Calculated properties

According to DFT-PBEsol, AgGaSeTe [I212121] has a unit cell volume (Z = 4) of 431.5 Å³. According to DFT-PBEsol, In5P4Sb [R3m] has a volume of the conventional unit cell (hexagonal axes) of 812.9 Å³ and a number of formula units Z of 3. According to MACE-MPA-0 (machine-learned potential), Be2HgSeTe2 [C222] has a volume of the unit cell of 270.3 Å³ and a number of atoms in the cell of 12. At the DFT-PBEsol level, C2HfW2 [R-3m] shows a volume of the conventional unit cell (hexagonal axes, Z = 3) of 182.3 Å³. At the DFT-r2SCAN level, AgLuSe2 [P212121] shows a unit cell volume of 382.9 Å³ and a number of atoms in the cell of 16. At the PBE+D3(BJ) level, NbSeTe [P-3m1] shows a cell volume V (6 atoms) of 140.3 Å³. According to DFT-PBEsol, Au2GaO6Sc [P2/m] has a unit cell volume of 121.1 Å³ and a number of formula units Z of 1. According to r2SCAN+rVV10, C4H4MnN8O2 [P21/c] has a volume of the unit cell of 395.2 Å³ and a number of formula units Z of 2. At the MS-PBEl level, Cr2GaInO8 [P-3m1] shows a unit cell volume of 191.5 Å³ and a number of atoms in the cell of 12. According to HSE06+D3(BJ), Cd5HgS6 [P1] has a unit cell volume of 248.4 Å³, a number of formula units Z of 1 and a volume per atom of 20.70 Å³. At the DFT-r2SCAN level, CCdZr2 [P63/mmc] shows a conventional cell volume of 147.0 Å³, a number of atoms in the cell of 8 and a volume per atom of 18.37 Å³. At the DFT-r2SCAN level, ZrTiGeSi3 [Pmma] shows a unit cell volume (12 atoms) of 190.3 Å³. According to DFT-r2SCAN, Ba3Ge2N4 [C2/m] has a cell volume of 353.5 Å³ and a number of atoms in the cell of 18. According to optB86b-vdW, Al2C4W3Zr3 [P3m1] has a unit cell volume of 164.2 Å³ and a number of atoms in the cell of 12. According to DFT-r2SCAN, Ag5F8Sr [I-4m2] has a conventional cell volume of 417.2 Å³, a number of atoms in the cell of 28 and a volume per atom of 14.90 Å³. At the DFT-r2SCAN level, LaN3Ta [Imma] shows a conventional cell volume of 268.8 Å³ and a number of atoms in the cell of 20.